First-principles data

LiSbO₃ in R-3c, no. 167
functional: r²SCANh
calculated E_g (direct): 3.776 eV

C₄H₆N₂S₂Si in Pmmn, no. 59
functional: HISS
calculated E_g (direct): 5.352 eV

SrP in P-6m2, on the lattice of CaP
functional: DFT-HSE06
calculated E_g (direct): 1.702 eV

AgInTe₂ in I-42d, no. 122, at 4 GPa
functional: DFT-HSE06
calculated E_g (direct): 1.184 eV
measured: AgInTe2 (I-42d) at ambient pressure: smallest direct gap 1.12 eV (300 K, absorption)

cinnabar-type HgSe in P3221, +1.5% biaxial strain in the (11-20) plane
functional: PBEsol+D3(BJ)
calculated E_g (direct): 0.512 eV
measured: unstrained HgSe (F-43m): band gap 0.0 eV (zero-gap material)

ordered In₀.₇₅Al₀.₂₅As in R3m, no. 160, +2.4% uniaxial strain along [11-20]
functional: r²SCAN+D4
calculated E_g (direct): 0.446 eV

Cs₂LiRhF₆ in P-3m1, no. 164
functional: DFT-r2SCAN
calculated E_g (direct): 2.873 eV

Tl₂PdHgBr₆ in C2/m, no. 12
functional: DFT-PBEsol
calculated E_g (direct): 1.314 eV